First-principles data

According to rSCAN, BeAg2GeTe3S [P1] has a unit cell volume (Z = 1) of 209.9 Å³.

At the GGA-PBEsol level, SrMg2As2 (strontium magnesium arsenide) [P-3m1] shows a unit cell volume of 122.9 Å³ and a number of atoms in the cell of 5.

At the r²SCAN level, MgLiF3 (magnesium lithium fluoride) [Pm-3m] shows a cell volume V of 56.78 Å³, a number of atoms in the cell of 5 and a volume per atom of 11.36 Å³.

At the PET-OMAD-S (machine-learned potential) level, Mg2ZrO4 (magnesium zirconium oxide) [C2/m] shows a volume of the unit cell of 180.2 Å³ and a number of atoms in the cell of 14.

At the EAM (force field) level, intermetallic CoAg [P4/mmm] shows a unit-cell volume of 28.59 Å³ and a number of atoms in the cell of 2.

According to LDA, Pb4AsI5 [C2/m] has a cell volume V (Z = 2) of 722.1 Å³.

According to r²SCAN, ordered K0.5Na0.5F [Pnma] has a conventional cell volume of 251.8 Å³ and a number of atoms in the cell of 16.

According to GGA-PBEsol, intermetallic Rh5CuAl6 [Immm] has a unit cell volume of 315.1 Å³ and a number of formula units Z of 2.

According to r²SCAN, KFe2As2 (potassium iron arsenide) [I4/mmm] has a unit cell volume (Z = 2) of 216.3 Å³.

According to r²SCAN, Pr7Nb8VO32 (praseodymium niobium vanadium oxide) [C2] has a unit-cell volume (96 atoms) of 1275 Å³ and a volume per atom of 13.28 Å³.

At the r²SCAN+U level, NiGeO2 [P1] shows a unit-cell volume of 100.5 Å³, a number of formula units Z of 2 and a volume per atom of 12.56 Å³.

According to r²SCAN, CuAl3P2Te2 [P-4m2] has a unit cell volume (8 atoms) of 189.4 Å³.